First-principles data

1. Sc₄PdCu₂Ag in #166: DFT-r2SCAN unit cell volume (hexagonal axes) 431.3 Å³, number of atoms in the cell 24
2. TaNbCN in #119: DFT-r2SCAN unit cell volume 174.8 Å³, number of atoms in the cell 16, volume per atom 10.92 Å³
3. RhPdNi2Sn2 in P4mm: PET-OMat-S (machine-learned potential) unit cell volume 95.67 Å³, number of formula units Z 1
4. ThWB₄ in #65: DFT-PBEsol unit cell volume 267.2 Å³, number of formula units Z 4
5. TiW₂B₄ in #71: DFT-r2SCAN unit cell volume (Z = 6) 401.1 Å³, volume per atom 9.550 Å³
6. c-ZrO₂: r2SCAN+rVV10 unit cell volume (Z = 4) 131.0 Å³, volume per atom 10.92 Å³
7. BiAuTe in #15: r2SCAN+rVV10 unit cell volume (24 atoms) 682.3 Å³
8. Pt3Ge in I4/mcm: DFT-r2SCAN unit cell volume (16 atoms) 244.8 Å³, volume per atom 15.30 Å³
9. Fe₃PtNi₂ in #51: DFT-PBEsol unit cell volume 140.3 Å³, number of atoms in the cell 12
10. AgAu₂F₈ in #2: r2SCAN+rVV10 unit cell volume (Z = 1) 156.8 Å³
11. BeCdGeS4 in I-4: SCAN0 unit cell volume 289.3 Å³, number of formula units Z 2
12. Hg5Be2Te7 in R-3m: PET-OMat-S (machine-learned potential) unit cell volume (hexagonal axes) 1114 Å³, number of formula units Z 3
13. Mg₂TeSe₅ in #15: DFT-r2SCAN unit cell volume 818.8 Å³, number of atoms in the cell 32
14. BaSr₂GaO in #123: optB86b-vdW unit cell volume (Z = 1) 140.1 Å³
15. CeMgN₂ in #166: DFT-r2SCAN unit cell volume (hexagonal axes, 12 atoms) 163.7 Å³
16. MnCo6Pt in Pmm2: MACE-MPA-0 (machine-learned potential) unit cell volume (8 atoms) 95.06 Å³